First-principles data

trigonal Mg2NiO3 (space group P-3m1, no. 164), temperature: 300 by Boltzmann equation in r²SCAN -> r2SCAN BTE mode-averaged phonon linewidth normalized by frequency at 300 K 0.96 %, ratio of coherence conductivity κ_c to total lattice thermal conductivity κ_L at 300 K (BTE with the r2SCAN functional) 1.48 %